Simulation summary

[DFT (PBEsol)] RuCu3Al4 (P4/mmm): lowest zone-center optical phonon frequency (negative if imaginary) = 67.62 1/cm
[DFT (PBEsol)] ReO3-type CaHfF6: lowest zone-center optical phonon frequency (negative if imaginary) = 31.94 1/cm, orientationally averaged electronic relative permittivity εr,∞ = 1.939, long-wavelength refractive index n∞ averaged over polarisation directions = 1.393, birefringence Δn (ne − no) = 0.000
[PET-MAD-S 1.6 (machine-learned potential)] NbPd (C2/m): lowest zone-center optical phonon frequency (negative if imaginary) = 108.5 1/cm
[SevenNet-l3i5 (machine-learned potential)] V2Ga3 (C2/m), on the lattice of V2Al3 (remark: doubtful: it relaxed to a cell whose proportions differ from the given one's by over 8%): lowest zone-center optical phonon frequency (negative if imaginary) = 114.4 1/cm
[DFT (r2SCAN)] NbNi5 (F-43m), at 2 GPa: lowest zone-center optical phonon frequency (negative if imaginary) = 104.1 1/cm
[DFT (PBEsol)] CaBiAsO6 (P312): lowest zone-center optical phonon frequency (negative if imaginary) = 102.7 1/cm, orientationally averaged electronic relative permittivity εr,∞ = 4.372, long-wavelength refractive index n∞ averaged over polarisation directions = 2.091, birefringence Δn (ne − no) = -0.360
[DFT (PBEsol)] InGa2N3 (P3m1), on the lattice of InAl2N3: lowest zone-center optical phonon frequency (negative if imaginary) = 50.91 1/cm
[DFT (r2SCAN)] TaNb2Sb3 (I41md): lowest zone-center optical phonon frequency (negative if imaginary) = 42.42 1/cm